First-principles data

compound	space group	theory	result
hexagonal FeSbS$_{2}$Te$_{2}$	P$\bar{6}$m2	rev-vdW-DF2	unit cell volume 133.6 Å³; number of formula units Z 1
rhombohedral WHfCSi	R3m	MACE-MPA-0 (machine-learned potential)	unit cell volume (hexagonal axes) 168.5 Å³; number of formula units Z 3
tetragonal thorium palladium germanide (Th$_{6}$PdGe$_{2}$)	I4/mcm	r²SCAN	unit cell volume (Z = 4) 985.3 Å³
monoclinic TiS$_{3}$ (titanium trisulfide)	P2$_{1}$/m	LDA	cell volume (8 atoms) 137.9 Å³
ZnCl2	I-42d	r²SCAN	unit cell volume (Z = 4) 309.6 Å³; volume per atom 25.80 Å³
triclinic indium hafnium tantalum oxide (InHfTaO$_{6}$)	P$\bar{1}$	r²SCANh	cell volume V (Z = 4) 412.9 Å³
orthorhombic Cd6SeSTe4	C222, No. 21	PBE+D3(BJ)	cell volume (Z = 2) 768.7 Å³
trigonal hafnium tantalum nitride (HfTaN$_{2}$)	P$\bar{3}$m1	PET-OMAD-S (machine-learned potential)	unit-cell volume (Z = 1) 44.65 Å³